Computed values

At the HSE06+BSE level, hexagonal CsCaCO$_3$F (P$\bar{6}$m2, #187) shows a binding energy of the lowest direct exciton of 1.855 eV and a refractive index at 589 nm with excitons of 1.726.

According to HSE06+BSE, monoclinic H$_2$CdF$_4$ (C2/m, #12) (at 5 gigapascals) has a binding energy of the lowest direct exciton of 1.148 eV and a refractive index at 589 nm with excitons of 1.544.

At the HSE06+BSE level, RbCsMgCl4 (I4mm) shows a binding energy of the lowest direct exciton of 1.103 eV, an energy of the lowest bright exciton of 5.308 eV and a refractive index at 589 nm with excitons of 1.767.

At the HSE06+BSE level, rhombohedral C$_5$N$_4$ (R3c, #161) ((11$\bar{2}$0) in-plane biaxial strain of +2%) shows a binding energy of the lowest direct exciton of 3.420 eV, an energy of the lowest bright exciton of 5.422 eV, an onset of strong absorption (10 per μm) of 5.304 eV, a reflectance at 589 nm of 5.951 % and a refractive index at 589 nm of 1.645.

According to HSE06+BSE, rhombohedral Ag$_2$PbSe$_2$O$_8$ (R$\bar{3}$m, #166) has a binding energy of the lowest direct exciton of 0.593 eV and a refractive index at 589 nm with excitons of 2.091.

At the HSE06+BSE level, orthorhombic SrWO$_4$ (Cmc2$_1$, #36) shows a binding energy of the lowest direct exciton of 0.837 eV, an energy of the lowest bright exciton of 3.341 eV and a refractive index at 589 nm with excitons of 2.309. When SrWO4 (scheelite, I41/a) is measured, the refractive index is 1.8678 (single crystal, at 808 nm, along c, minimum deviation prism).

At the HSE06+BSE level, tetragonal K$_2$GeCl$_6$ (I4/m, #87) shows a binding energy of the lowest direct exciton of 1.370 eV.

At the HSE06+BSE level, orthorhombic BaMg$_2$O$_3$ (Immm, #71) shows a binding energy of the lowest direct exciton of 0.508 eV and a refractive index at 589 nm with excitons of 2.017.

According to G0W0+BSE, monoclinic ScAlB$_2$N$_4$ (Pm, #6) has a binding energy of the lowest direct exciton of 0.396 eV and a refractive index at 589 nm with excitons of 2.385.

According to HSE06+BSE, monoclinic Lu$_2$C$_2$N$_4$O (C2/c, #15) (remark: doubtful) has a binding energy of the lowest direct exciton of 0.605 eV and a refractive index at 589 nm with excitons of 2.242.

At the G0W0+BSE level, trigonal CaAl$_2$Ge$_2$O$_8$ (P$\bar{3}$, #147) shows a binding energy of the lowest direct exciton of 0.925 eV, an energy of the lowest bright exciton of 6.032 eV and a refractive index at 589 nm with excitons of 1.668. Experiment gives CaAl2Ge2O8 (phase not stated) a refractive index of 1.647 (at 589 nm, greatest principal value).

At the HSE06+BSE level, γ-nitrogen (N) (at 2 gigapascals) shows a binding energy of the lowest direct exciton of 4.935 eV, an energy of the lowest bright exciton of 7.553 eV and a refractive index at 589 nm with excitons of 1.480. In the lab, N2 (solid) at ambient pressure shows a refractive index of 1.22 (4 K).